Calculated properties

Calculations on a neutral vacant Yb site (VYb) in Mn2 Si2 Yb1 [I4/mmm, no. 139] (Yb-rich limit) with r2SCAN yield an energy of formation of 3.87 eV.

With PBEsol, we obtain for Ag3 Co12 Pd1 [P6̄m2, no. 187] a net magnetic moment μ of 1.22 μ_B/atom.

Calculations on NaCl(110) [Fm3̄m] on SiGe(110) [F4̄3m] with r²SCAN+rVV10 with HSE06 band edges yield a valence band offset (film relative to the substrate) of -4.58 eV and a conduction band offset (film relative to the substrate) of 1.09 eV.

Calculations on alpha-MnMoO4-type chromium vanadate with r²SCAN+U yield a formation energy from the elements of -2.35 eV per atom.

Calculations on C1 Si4 Sn1 [Imm2, no. 44] with PBEsol yield a lowest Γ-point phonon frequency excluding acoustic modes (imaginary reported as negative) of 81.90 cm^-1.

With r2SCAN, we obtain for Cs6RbS [C2/c] a net magnetic moment μ of 0.00 μ_B/atom.

With perturbation theory (r²SCAN), we obtain for Na1 P2 [C2/m, no. 12] a high-frequency dielectric constant used as input to AMSET of 7.1.

With r2SCAN, we obtain for the (101) Pd1 Pt1 Sr1 surface [Imma, no. 74] (half a plane of Pt termination above Sr) a change in distance of the outermost Pt atoms from the slab midplane on relaxation of -0.14 Å.

Calculations on FeScIrO6 [P-31c] with r²SCAN+U yield a principal component of the electric field gradient at the oxygen site of 8.51 ×10²¹ V/m², a quadrupole asymmetry parameter for oxygen of 0.41, a magnitude of the O quadrupole coupling constant of 5.27 MHz and a frequency of the uppermost O NQR line of 1.53 MHz.

Calculations on aluminum telluride (Al₂Te₃) [Cc, no. 9] with Boltzmann equation in r²SCAN+rVV10 yield an off-diagonal share of the phonon thermal conductivity at room temperature (r2SCAN including dispersion interactions) of 1.72 %, a ratio of κL in the most conductive direction to that in the least conductive at room temperature (Boltzmann transport, r²SCAN) of 1.55, a worst-direction phonon thermal conductivity kph at room temperature (Boltzmann transport, r2SCAN) of 2.67 W/m-K, a mean relative phonon linewidth at room temperature (dispersion-corrected r2SCAN) of 0.9 % and a directionally averaged lattice thermal conductivity κL at room temperature from the r2SCAN phonon BTE of 3.22 W/m-K.

Calculations on zirconium disulfide (ZrS₂) [R3̄m, no. 166] with rSCAN yield a theoretical bandgap of 1.11 eV. In experiments on ZrS2 (phase not stated), the band gap is 1.68 eV (indirect).

With r2SCAN, we obtain for Y2CrB6 [Pbam] a formation energy from the elements of -0.64 eV per atom.

With r²SCAN with HSE06 band edges, we obtain for Ba vacancy in BaMo3O10 [P21/c] (in the growth that favours it most) a ΔHf (EF = E_VBM + Eg/2) of 2.82 eV.

With r2SCAN, we obtain for Co1 Fe4 Rh3 [P4/mmm, no. 123] a Drude plasma energy ħΩ_p of 5.27 eV, a vF,rms of 4.08 ×10⁵ m/s, an electrical resistivity times electron MFP of 10.5 ×10⁻¹⁶ Ω m², an ωp,min of 5.10 eV, a largest principal plasma frequency of 5.36 eV and a ρ0λ along the best axis of 9.63 ×10⁻¹⁶ Ω m².

Calculations on Ag2SiSe3 [Cmc21] with r²SCAN+rVV10 yield a theoretical energy gap of the non-polar reference of 0.24 eV.

Calculations on Y₃Ge₅(010) [Fdd2] on top of SiO₂(101̄0) [P3₂21] with r²SCAN+rVV10 yield a shortest interfacial contact distance of 2.16 Å.